Computed values

## LaAu2GaSn (P4/nmm)
HSE06 results
theoretical band-gap energy: 0.00 eV

## tetragonal Heusler Rh2FeSb
r2SCAN results
zz component of the Rh electric-field-gradient tensor in its principal axis system: 3.28 ×10²¹ V/m²
η_Q(Rh): 0.00
zz component of the Fe electric-field-gradient tensor in its principal axis system: 4.33 ×10²¹ V/m²
η_Q(Fe): 0.00
zz component of the Sb electric-field-gradient tensor in its principal axis system: -2.82 ×10²¹ V/m²
η_Q(Sb): 0.00

## YRh2Sb2 (P4/nmm)
r2SCAN results
magnetization: 0.040 T
Fermi-level spin polarization: 7 %

## pseudocubic cadmium indium selenide, absolute temperature 600 K
r2SCAN+rVV10 results
wavenumber below which modes carry 50% of the heat in a polycrystal with 100 nm grains: 37 cm⁻¹
wavenumber below which modes carry 90% of the heat in a polycrystal with 100 nm grains: 74 cm⁻¹

## NbCo9Al2 (P4/mmm), neutral N interstitial, 48-atom cell, from the pure elements
MACE-MPA-0 (machine-learned potential) results
formation energy: -0.27 eV

## Ni15GaGe4 (P4/mmm)
r2SCAN results
number of electrons in occupied 4s states per Ge atom: 1.5
mean energy of the filled germanium 4s states measured from the Fermi level: -9.79 eV
number of electrons in occupied 4p states per Ge atom: 3.0
mean energy of the filled germanium 4p states measured from the Fermi level: -4.98 eV

## rhombohedral MgPSe3(0001) with a fcc Pt(111) overlayer
r2SCAN+rVV10 results
remark: this method failed a lab check: work of separation
work per unit area to separate the interface into two free surfaces: 1.20 J/m²

## Cs2Rb3IO6 (C2/m)
r2SCAN results
shortest I–O bond length: 1.91 angstrom
shortest Rb–O bond length: 2.78 angstrom
shortest Cs–O bond length: 2.89 angstrom

## Ca3NiSb3 (C2/m)
r2SCAN+rVV10 results
Ca 3d projected DOS at the Fermi level (states/eV per Ca atom): 0.22
Ni 3d projected DOS at the Fermi level (states/eV per Ni atom): 0.61
Sb 5s projected DOS at the Fermi level (states/eV per Sb atom): 0.023
Sb 5p projected DOS at the Fermi level (states/eV per Sb atom): 0.39

## SrCaZnSi3 (Fmmm)
r2SCAN results
interband ε_2 at 3 eV: 15
interband ε_2 at 5 eV: 8.3

## C14H16O4S (P-1)
r2SCAN+rVV10 shifted to the HSE06 gap results
RI (long-wavelength limit): 1.74
optical permittivity ε_opt: 3.04
refractive index at 589 nm: 1.78
optical birefringence (λ → ∞): 0.243
double refraction for 589 nm light: 0.281
constringence: 27

## cesium nitrite (CsNO2) (P3121)
r2SCAN shifted to the HSE06 gap results
direct-transition absorption onset at α = 1 × 10⁴ cm⁻¹: 4.46 eV
theoretical E_onset − E_g: 0.16 eV
direct-transition absorption onset at α = 10 × 10⁴ cm⁻¹: 6.46 eV
α at 589 nm (direct transitions only): 0.00 per μm
ideal solar cell efficiency η (thickness L = 0.5 μm, direct absorption): 0.0 %